crystal	space group	system	functional	remark	result
rhombohedral In2O3	-	Pr atom occupying an In lattice site	r²SCAN with HSE06 band edges	-	emission width at 300 K (electron capture at charge +1) 0.56 eV
LiGeBO4	I-4	O vacancy	r²SCAN with HSE06 band edges	further charges may be stable	emission width at 300 K (electron capture at charge +1) 0.81 eV
Mg3TeO6	R3	O vacancy, site 9b at 0.05 0.37 0.28	r²SCAN with HSE06 band edges	further charges may be stable	emission width at 300 K (electron capture at charge +2) 0.81 eV
ZnGaAsS	R3m	Zn vacancy	r²SCAN with HSE06 band edges	further charges may be stable	emission width at 300 K (electron capture at charge -1) 0.43 eV
Mg6GeO8	Fm-3m	N on O's site, site 24e at 0.23 0 0	r²SCAN with HSE06 band edges	-	emission width at 300 K (electron capture at charge 0) 0.78 eV
MgZnSn2As4	I-4	O_As	r²SCAN+rVV10 with HSE06 band edges	further charges may be stable	emission width at 300 K (hole capture at charge -1) 0.27 eV
SrSbS2F	P-1	N on S's site, site 2i at 0.16 0.38 0.38	r²SCAN+rVV10 with HSE06 band edges	-	emission width at 300 K (hole capture at charge -1) 0.38 eV
ZnSnF6	R-3	F vacancy	r²SCAN with HSE06 band edges	-	emission width at 300 K (hole capture at charge 0) 0.84 eV
SrSnO3	Imma	Li on Sr's site	DD-RSH-CAM	The perfect crystal gains by a distortion that a defect or a carrier set off in another calculation, so it is probably unstable at 0 K, and these numbers are for the undistorted form	emission width at 300 K (electron capture at charge 0) 0.70 eV
Sr2GaNbO6	I4/m	Ti on Nb's site	r²SCAN with HSE06 band edges	-	emission width at 300 K (electron capture at charge 0) 0.62 eV
Ca4P6O19	P-1	S on O's site, site 2i at 0.18 0.97 0.44	r²SCAN with HSE06 band edges	-	emission width at 300 K (electron capture at charge +1) 0.73 eV
La2Ti2O7	P21	V_O, on the 2a site, fractional coordinates 0.4, 0.76, 0.06	HSE06 hybrid DFT	further charges may be stable	emission width at 300 K (hole capture at charge +1) 0.69 eV
Rb2Cu2TiS4	P42/mcm	F_S	r²SCAN with HSE06 band edges	further charges may be stable	emission width at 300 K (hole capture at charge 0) 0.35 eV
ZnAl2GeN4	I-42m	C_N	r²SCAN with HSE06 band edges	-	emission width at 300 K (electron capture at charge 0) 0.48 eV
CaAl2O4	P21/c	Ca_Al, 4e site (0.3, 0.1, 0.89)	r²SCAN with HSE06 band edges	-	emission width at 300 K (electron capture at charge 0) 0.80 eV
YB3O6	Ibam	Y_i	r²SCAN with HSE06 band edges	-	emission width at 300 K (hole capture at charge 0) 0.70 eV
powellite (CaMoO4)	-	Tb_Ca	HSE06 hybrid DFT	further charges may be stable	emission width at 300 K (hole capture at charge 0) 0.72 eV
LaY7O12	C2/c	Mg_La	r²SCAN with HSE06 band edges	-	emission width at 300 K (electron capture at charge 0) 0.65 eV
Cu2SiSeS2	Imm2	Si_Cu	r²SCAN with HSE06 band edges	further charges may be stable	emission width at 300 K (hole capture at charge 0) 0.33 eV
ordered InAs0.5P0.5	P-4m2	V_P	r²SCAN+rVV10 with HSE06 band edges	further charges may be stable	emission width at 300 K (hole capture at charge -1) 0.24 eV
Ba4La3F17	P1	V_Ba, on the 1a site, fractional coordinates 0.04, 0.63, 0.79	r²SCAN with HSE06 band edges	further charges may be stable	emission width at 300 K (electron capture at charge -1) 0.99 eV
In6MoO12	R-3	Mo vacancy	r²SCAN with HSE06 band edges	-	emission width at 300 K (hole capture at charge -2) 0.56 eV
2H-CuInO2	P63/mmc	C on O's site	r²SCAN with HSE06 band edges	-	emission width at 300 K (hole capture at charge -1) 0.31 eV
In2TeSe2	I41md	Te_i	r²SCAN+rVV10 with HSE06 band edges	further charges may be stable	emission width at 300 K (electron capture at charge +2) 0.50 eV